Calculated properties

Calculations on Ga2ZnCuLa (No. 119) with vdW-DF-cx yield a unit cell volume (Z = 2) of 186.8 Å³.
With MACE-MPA-0 (machine-learned potential), we obtain for Al5Ga5C6N2 (No. 156) a unit cell volume of 215.0 Å³, a number of formula units Z of 1 and a volume per atom of 11.95 Å³.
With PBEsol, we obtain for Lu2NO (No. 227) a unit cell volume of 815.5 Å³, a number of atoms in the cell of 64 and a volume per atom of 12.74 Å³.
Calculations on IrGeSe4 (No. 2) with r2SCAN+D3(BJ) yield a unit cell volume (6 atoms) of 129.9 Å³ and a volume per atom of 21.64 Å³.
With r2SCAN+rVV10, we obtain for SrN6 (No. 70) a unit cell volume of 815.4 Å³, a number of formula units Z of 8 and a volume per atom of 14.56 Å³.
With optB88-vdW, we obtain for ordered HfSi0.5Ge0.5O4 (No. 119) a unit cell volume (24 atoms) of 274.9 Å³.
With HISS, we obtain for Sn6PtPdSr2 (No. 38) a unit cell volume of 518.4 Å³ and a number of atoms in the cell of 20.
Calculations on Sb4Te3 (R-3m) with PBEsol yield a unit cell volume (hexagonal axes, 21 atoms) of 650.0 Å³.
Calculations on SnMnS3 (No. 161) with r²SCAN yield a unit cell volume (hexagonal axes) of 623.1 Å³ and a number of atoms in the cell of 30.
Calculations on Fe9Mg3O16 (No. 21) with PBE+U yield a unit cell volume (Z = 2) of 625.5 Å³.
Calculations on CrAgO2F2 (No. 11) with r2SCAN+U yield a unit cell volume (12 atoms) of 149.4 Å³.
With r²SCAN, we obtain for Cd4Al2Fe (No. 12) a unit cell volume of 527.0 Å³ and a number of atoms in the cell of 28.
With PBE, we obtain for CuZnO2 (P3m1) a unit cell volume (Z = 1) of 48.40 Å³ and a volume per atom of 12.10 Å³.
With PBE, we obtain for 2-MnP4 a unit cell volume (Z = 2) of 146.6 Å³ and a volume per atom of 14.66 Å³.
With r²SCAN, we obtain for CuIrHfSc (No. 216) a unit cell volume (16 atoms) of 271.0 Å³.
Calculations on Ni3CoScAs4 (No. 156) with r2SCAN+rVV10 yield a unit cell volume of 134.5 Å³ and a number of atoms in the cell of 9.